* Ca₃Si₉B₃₆C [R3m, rhombohedral], hole-type charge carriers: HSE06+SOC Seebeck coefficient at 600 K (doping 1e+18 per cm³) 653 μV/K, Seebeck coefficient at 600 K (doping 1e+19 per cm³) 455 μV/K, Seebeck coefficient at 600 K (doping 1e+20 per cm³) 259 μV/K, Seebeck coefficient at 600 K (doping 1e+21 per cm³) 82 μV/K
* K₃Ag₂MgF₉ [P4/mmm, tetragonal]: r2SCAN permittivity at 633 nm (ε1) -1.0, permittivity at 633 nm (ε2) 0.58
* Li₄Tl₃Pb [I4/mmm, tetragonal]: r2SCAN net moment 0.00 μB/atom
* ZnNiSnF₆ [P312, trigonal]: r2SCAN+U (remark: has imaginary modes) most imaginary phonon frequency -20 cm-1, highest phonon frequency 462 cm-1, highest longitudinal phonon frequency at gamma 453 cm-1
* Ni9Cu2Zn [P4/mmm]: r2SCAN mean Bader basin volume (Ni) 10.9 Å³, mean Bader basin volume (Cu) 10.5 Å³, mean Bader basin volume (Zn) 10.3 Å³
* NiB2O4 [C2/c], spins up-up-down-down: r2SCAN net moment 0.00 μB/atom
* Mg4Sb2O9 [P-3c1], at 300 K: r2SCAN lattice thermal conductivity (a) 11 W/(m K), lattice thermal conductivity (b) 11 W/(m K), lattice thermal conductivity (c) 12 W/(m K)
* chalcopyrite CdGeP2 [I-42d]: r2SCAN band gap's slope at 300 K (by vibrations at a fixed lattice) -0.24 meV/K, band gap's zero point shift (by vibrations at a fixed lattice) -47 meV, band gap's shift at 300 K (by vibrations at a fixed lattice) -95 meV